OsNa₄O₅ (space group I4/m, no. 87) by r2SCAN => conventional cell volume 237.6 Å³, number of formula units Z 2
SnTiBa₂O₆ (space group Fm3̄m, no. 225) by PBEsol => conventional cell volume 532.1 Å³, number of formula units Z 4, volume per atom 13.30 Å³
NiCo₂Fe₃ (space group Cmmm, no. 65) by PET-OMat-S (machine-learned potential) => conventional cell volume (Z = 2) 137.4 Å³
Al₃Sc₅Sr (space group P6₃/mcm, no. 193) by r2SCAN => conventional cell volume 415.4 Å³, number of atoms in the cell 18
Ni₂PdMn₃Fe₆ (space group P4/mmm, no. 123) by SevenNet-0 (machine-learned potential) => conventional cell volume (12 atoms) 135.1 Å³, volume per atom 11.26 Å³
TiCl₂ (space group Fmm2, no. 42) by vdW-DF2 => conventional cell volume (Z = 4) 257.8 Å³
zinc-blende TiC (space group F4̄3m, no. 216) by MS2 => conventional cell volume (Z = 4) 105.1 Å³, volume per atom 13.13 Å³
Cd₆Si₂NF (space group Fm3̄m, no. 225) by PBEsol => conventional cell volume (40 atoms) 759.2 Å³
W₂TiCN₂ (space group Amm2, no. 38) by LDA => conventional cell volume 118.5 Å³, number of atoms in the cell 12
Tl₂NCl (space group Pmn2₁, no. 31) by rev-vdW-DF2 => conventional cell volume (Z = 2) 192.1 Å³, volume per atom 24.02 Å³
Sr2Ir3Rh (space group R-3m) by r2SCAN => conventional cell volume (hexagonal axes) 343.4 Å³, number of formula units Z 3
AgKRbP (space group P2₁/m, no. 11) by r2SCAN => conventional cell volume (Z = 2) 237.5 Å³
Sn₂NiCu₃Ag₂ (space group Pm, no. 6) by MACE-MPA-0 (machine-learned potential) => conventional cell volume (Z = 1) 126.7 Å³
Zn₃C₄H₄Cl₆ (space group P1̄, no. 2) by r2SCAN => conventional cell volume 1178 Å³, number of atoms in the cell 68
ordered In₀.₂₅Al₀.₇₅As₀.₂₅Sb₀.₇₅ (space group R3m, no. 160) by PBE => conventional cell volume (hexagonal axes, 24 atoms) 719.2 Å³
AgAlSe2 (space group P42/m) by LDA => conventional cell volume 209.0 Å³, number of atoms in the cell 8
rock-salt SnSb by SCAN => conventional cell volume 229.3 Å³, number of atoms in the cell 8, volume per atom 28.67 Å³
TiSiO4 (space group P-6m2) by rigid-ion Morse (force field) => conventional cell volume 240.1 Å³, number of atoms in the cell 12, volume per atom 20.01 Å³
InKBr₂ (space group P3̄m1, no. 164) by r2SCAN => conventional cell volume 145.8 Å³, number of atoms in the cell 4
Cu₄Au (space group I4/m, no. 87) by EAM (force field) => conventional cell volume (10 atoms) 129.1 Å³
MoNbRbO₆ (space group P3, no. 143) by r2SCAN => conventional cell volume 150.1 Å³, number of formula units Z 1
CsH₂PO₄ (space group P2₁/m, no. 11) by MS2 => conventional cell volume (Z = 2) 236.5 Å³
Zr₂HfSe₆ (space group Immm, no. 71) by MACE-MPA-0 (machine-learned potential) => conventional cell volume (Z = 2) 418.5 Å³, volume per atom 23.25 Å³
MoTaN₂ (space group P6₃/mmc, no. 194) by PBE => conventional cell volume (Z = 2) 84.35 Å³